Calculated properties

* NaYbS2 (space group R-3m, rhombohedral): r2SCAN magnetic moment 0.00 μB per formula unit
* Cs4CdBiP (space group R3m, rhombohedral): PBE magnetic moment 0.00 μB per formula unit
* Cu2NiSnS4 (space group I-42m): PBEsol (remark: another spin order may be lower) magnetic moment 0.66 μB per formula unit
* zircon LuVO4: r2SCAN magnetic moment 0.00 μB per formula unit
* TlCu2TaS4 (space group Ama2): r2SCAN+rVV10 magnetic moment 0.00 μB per formula unit
* BaSrHfTiO6 (space group P4mm): r2SCAN magnetic moment 0.00 μB per formula unit
* Sm4Ni10As7 (space group P-6, hexagonal): r2SCAN+rVV10 (remark: 4f moments left out) magnetic moment 0.00 μB per formula unit
* SrTi2As2O (space group P4/mmm, tetragonal): r2SCAN magnetic moment 0.00 μB per formula unit
* cubic perovskite CsYbF3: r2SCAN+rVV10 magnetic moment 0.00 μB per formula unit
* BaIr2O5 (space group Imma, orthorhombic): r2SCAN magnetic moment 0.61 μB per formula unit
* V5SiC2 (space group I4/mcm, tetragonal): r2SCAN magnetic moment 0.00 μB per formula unit
* In4Sb3As (space group P-43m): r2SCAN+rVV10 magnetic moment 0.00 μB per formula unit
* Mn3AsCl2Br (space group Pm, monoclinic): HSE06 (remark: another spin order may be lower) magnetic moment 15.00 μB per formula unit
* AlTh3Br3 (space group Pm-3m): PBEsol magnetic moment 0.00 μB per formula unit
* Fe3CoB4 (space group C2221): r2SCAN+rVV10 (remark: another spin order may be lower) magnetic moment 4.83 μB per formula unit
* Ni3ZnB (space group Pm-3m, cubic): r2SCAN magnetic moment 0.00 μB per formula unit